| Compound | Symmetry | System | expt. | Functional | Remark | Conduction-band effective mass [m₀] |
|---|---|---|---|---|---|---|
| PbS | R3m | - | PbS (halite, Fm-3m): electron mass = 0.16 m_e | PBEsol | - | 0.84 |
| RbHgIrF6 | P312 | - | - | r2SCAN | - | 1.20 |
| Li₃Cs₂At₅ | C2/m | - | - | r2SCAN+rVV10 | - | 0.26 |
| ZnSiO3 | Ibam | - | - | r2SCAN | - | 0.45 |
| orthorhombic InLaO₃ | - | - | - | r2SCAN | - | 0.48 |
| GeH3F2NOS | P-1 | at 0.5 GPa | - | r2SCAN+rVV10+SOC | doubtful | 0.78 |
| La5AlSi2O13 | Pm | - | - | r2SCAN | - | 24.00 |
| CsRbZn2P2 | P-3m1 | - | - | r2SCAN | - | 0.40 |
| MgBaSi | Pnma | - | - | r2SCAN | - | 0.61 |
| CdP2 | I4122 | - | - | r2SCAN | - | 0.32 |
| YGaF6 | R-3 | - | - | PBEsol | - | 0.61 |
| EuSi2O2N2 | P1 | - | - | r2SCAN | - | 0.59 |
| CsK2MgF5 | Immm | - | - | r2SCAN | - | 0.61 |
| Ti₄La₄BaO₁₅ | P3c1 | - | - | r2SCAN | - | 3.50 |
| Pr₂LaK₃Te₆ | C2/m | - | - | r2SCAN+rVV10 | - | 0.51 |
| C14H12O8S4 | P-1 | +1% uniaxial strain along [001] | - | r2SCAN+D3(BJ) | doubtful | 3.20 |
| Ti₄Sc₂Ba₆O₁₇ | P6₃/mmc | - | - | r2SCAN | - | 3.10 |
| ScTlS2 | R-3m | - | - | PBEsol | doubtful: two programs disagree under PBEsol | 0.89 |
| BiYbO₄ | I4₁/amd | - | - | mBJ | - | 0.37 |
| Ca₂Cs₄Te₃S | Cm | - | - | HSE12 | - | 0.31 |
| SnCs₂Br₂F₄ | I4/mmm | - | - | r2SCAN+rVV10 | - | 0.55 |
| SnZnGe₂O₆ | C2/c | - | - | r2SCAN | - | 1.10 |
| YOF | Pnma | - | - | r2SCAN | - | 0.57 |
| RbLiPdF6 | P312 | - | - | PBEsol | doubtful | 6.14 |